Computed values

Compound, Symmetry, Theory, Result
AuPdTiMg, "F-43m, No. 216", r2SCAN, shortest Mg–Pd bond length 2.77 Å; shortest Ti–Au bond length 2.77 Å; shortest Ti–Pd bond length 2.77 Å
Sc2Co7, C2/m, r2SCAN, dNN(Co–Co) 2.34 Å; shortest Sc–Co bond length 2.76 Å
HfCoAs2, P4/nmm, r2SCAN, shortest Co–As bond length 2.34 Å; dNN(As–As) 2.72 Å; shortest Hf–As bond length 2.85 Å
SrMn2(P2O7)2, P-1, r2SCAN+U, shortest P–O bond length 1.50 Å; shortest Mn–O bond length 1.88 Å; shortest Sr–O bond length 2.53 Å
Cd2TlRb2Br7, "I4/mmm, No. 139", r2SCAN+rVV10, shortest Cd–Br bond length 2.68 Å; shortest Rb–Br bond length 3.38 Å; shortest Tl–Br bond length 3.72 Å
La3C2, "P-3m1, No. 164", r2SCAN+rVV10, shortest La–C bond length 2.53 Å
Sc7Ni3, P63mc, r2SCAN, shortest Sc–Ni bond length 2.58 Å
UYO4, "R-3m, No. 166", r2SCAN+U, shortest U–O bond length 2.13 Å; shortest Y–O bond length 2.34 Å
Al3LiRb2H12, "R-3m, No. 166", r2SCAN, shortest Al–H bond length 1.68 Å; shortest Li–H bond length 1.98 Å; shortest Rb–H bond length 2.84 Å
Mo2Ni6Ir, Fmmm, r2SCAN, dNN(Ni–Ni) 2.45 Å; shortest Mo–Ni bond length 2.57 Å; shortest Ni–Ir bond length 2.59 Å
TiRh6Al, P4/mmm, r2SCAN, dNN(Rh–Rh) 2.67 Å; shortest Rh–Al bond length 2.68 Å; shortest Ti–Rh bond length 2.69 Å
ordered Zr0.25Ti0.75Zn, "P4/mmm, No. 123", r2SCAN, shortest Ti–Zn bond length 2.70 Å; shortest Zr–Zn bond length 2.81 Å
low-temperature 4H-MnSrO3, -, r2SCAN+U, shortest Mn–O bond length 1.87 Å; shortest Sr–O bond length 2.58 Å
Mn2BaCsI8, "P-3, No. 147", r2SCAN+U+rVV10, shortest Mn–I bond length 2.66 Å; shortest Ba–I bond length 3.42 Å; shortest Cs–I bond length 4.28 Å
Hg7P6Br4, "P21/c, No. 14", r2SCAN, dNN(P–P) 2.19 Å; shortest Hg–P bond length 2.42 Å; shortest Hg–Br bond length 3.02 Å
TiCuKSe3, "P21/m, No. 11", r2SCAN, shortest Cu–Se bond length 2.38 Å; shortest Ti–Se bond length 2.50 Å; shortest K–Se bond length 3.27 Å
Pt2PdV, "I4/mmm, No. 139", r2SCAN, dNN(Pt–Pt) 2.73 Å; shortest V–Pd bond length 2.73 Å
AlLa3O, "Pm-3m, No. 221", r2SCAN+rVV10, shortest La–O bond length 2.51 Å; shortest La–Al bond length 3.55 Å
V6CoSi, Pm-3, r2SCAN, dNN(V–V) 2.29 Å; shortest V–Co bond length 2.59 Å; shortest V–Si bond length 2.61 Å
CuZnBr4, I-4, r2SCAN+rVV10, shortest Cu–Br bond length 2.39 Å; shortest Zn–Br bond length 2.42 Å
HoCu3Fe4O12, Im-3, r2SCAN+U, shortest Cu–O bond length 1.86 Å; shortest Fe–O bond length 1.99 Å; shortest Ho–O bond length 2.57 Å
ZnRuSbO6, P42nm, r2SCAN, shortest Ru–O bond length 1.94 Å; shortest Sb–O bond length 1.98 Å; shortest Zn–O bond length 2.05 Å
PdAs2O6, "Pmna, No. 53", r2SCAN, shortest As–O bond length 1.66 Å; shortest Pd–O bond length 2.01 Å
Al3Co4Ge, "Pmmm, No. 47", r2SCAN, shortest Co–Ge bond length 2.42 Å; shortest Co–Al bond length 2.43 Å